the Ge point defect in the Al36Ga12N48 host was studied in HSE (32% exact exchange), where its energy over the unstrained binaries equals 8 meV per cation.